Simulation summary

crystal, space group, case, functional, remark, result
Sr2Ni12P7, P-6, -, r2SCAN meta-GGA, -, hyperbolic window width 0.00 eV; average interband ε₂ between 800 and 2500 nm 39
AgCd2AlO4, I-42m, -, r2SCAN meta-GGA, -, vibrational Helmholtz energy A_vib at 50 K 57 meV/atom; vibrational Helmholtz energy A_vib at 100 K 53 meV/atom; vibrational Helmholtz energy A_vib at 200 K 36 meV/atom; vibrational Helmholtz energy A_vib at 298 K 12 meV/atom; vibrational Helmholtz energy A_vib at 600 K -100 meV/atom; vibrational Helmholtz energy A_vib at 1000 K -304 meV/atom
Pd3Pt3In2, Pmmm, -, r2SCAN meta-GGA, -, Pd 4d PDOS at EF (states/eV/Pd atom) 0.86; Pt 5d PDOS at EF (states/eV/Pt atom) 0.88; In 5s PDOS at EF (states/eV/In atom) 0.17; In 5p PDOS at EF (states/eV/In atom) 0.11
DyPdSb, P63mc, -, r²SCAN + spin-orbit coupling, "The undoped crystal's own electrons and holes change the coefficient by 10 μV/K or more up to 10²⁰ per cm³ at 300 K, up to 10²⁰ at 600 K and up to 10²⁰ at 900 K, and the second set's often at heavier doping and lower temperature too. Those values, of which some even have their sign reversed, hang on the overlap, and on giving electrons and holes the same relaxation time. In the DFT code and without spin-orbit coupling, HSE06 gives these bands no gap", ni(300 K) 1.1e+20 cm⁻³; ni(600 K) 1.4e+20 cm⁻³; ni(900 K) 1.9e+20 cm⁻³
Ra3In2Bi4, C2/m, -, r²SCAN+rVV10, -, density of states at the Fermi energy including spin-orbit interaction 0.12 per eV per atom
Mg2HfZn6, Immm, -, r2SCAN meta-GGA, elastically unstable, single-crystal elastic constant C11 119 GPa; single-crystal elastic constant C12 54.6 GPa; single-crystal elastic constant C13 47.6 GPa; single-crystal elastic constant C22 162 GPa; single-crystal elastic constant C23 42.3 GPa; single-crystal elastic constant C33 159 GPa
La3SbO4Cl4, Pmm2, -, r2SCAN meta-GGA, -, rms displacement of O along the a axis at 298 K 0.080 Å; rms vibrational amplitude of O in the b direction at 298 K 0.081 Å; rms displacement of O along c at 298 K 0.100 Å; rms displacement of Cl along the a axis at 298 K 0.107 Å; rms vibrational amplitude of Cl in the b direction at 298 K 0.105 Å; rms displacement of Cl along c at 298 K 0.106 Å
strontium gallate, Ama2, "(010) surface, Sr2O2-terminated, with Ga2O2 beneath, from the bulk band edges", HSE06 hybrid DFT, -, surface EA 1.9 eV
I4/mmm Nd2O2Te(103) on P21/m HfS3(001), -, -, r²SCAN+rVV10 with HSE06 band edges, 4f levels left out, ΔEv (Nd2O2Te relative to HfS3) 1.73 eV; ΔEc (Nd2O2Te relative to HfS3) 1.96 eV
FeTiSbO6, P42nm, at 300 K, r²SCAN+U, -, heat-carrier mean free path (median) 52 nm; median group velocity of heat-carrying phonons 4.1 km s⁻¹; median heat-carrier lifetime 12 ps
Ba2CdF6, P-3m1, -, SevenNet-0+D3(BJ) (machine-learned potential), -, frequency of the lowest Γ-point optical mode (negative values denote imaginary frequencies) -122.5 cm^-1
La3Ni4As4, Immm, -, r2SCAN meta-GGA, -, La 5d PDOS at EF (states/eV/La atom) 0.51; La 4f PDOS at EF (states/eV/La atom) 0.054; Ni 3d PDOS at EF (states/eV/Ni atom) 0.51; As 4s PDOS at EF (states/eV/As atom) 0.011; As 4p PDOS at EF (states/eV/As atom) 0.19